SnAg3La4 [I4/mmm, no. 139] | r²SCAN | magnetic moment per formula unit 0.84 μB
TiOF2 [P-6m2, no. 187] | r²SCAN | net moment 0.00 μB/formula unit
K2SnF6 [Fm-3m] | PBE0 | total magnetic moment 0.00 μB per formula unit
CsFe3Se2O6F6 [P-3m1, no. 164] | r2SCAN+U (remark: the magnetic order is undecided) | magnetic moment per formula unit 5.00 μB
Cr2FeSe4 [C2/m, no. 12] | HSE12 (remark: other calculations of this phase find no net moment) | magnetic moment per formula unit 10.00 μB
AlCo3 [P-3m1, no. 164] | PBE (remark: not the ground state) | net magnetic moment 4.13 μB per formula unit
FeReB2 [Amm2, no. 38] | HSE06 (remark: another spin order may be lower) | total spin moment 3.15 μB/formula unit
VMg2N2 [P-3m1, no. 164] | r²SCAN | total spin moment per formula unit 0.00 μB
CuPtDyGe2 [I-4m2, no. 119] | PBE (remark: 4f moments left out) | net magnetic moment 0.00 μB per formula unit
AgNb4Hf2 [I4/mmm, no. 139] | r²SCAN | total magnetic moment 0.00 μB per formula unit
Ir2NpGe2 [I4/mmm, no. 139] | LDA (remark: other calculations of this phase find no net moment) | net magnetic moment per f.u. 3.91 μB
Cd2Na2O3 [C2, no. 5] | r²SCAN | magnetic moment 0.00 μB/formula unit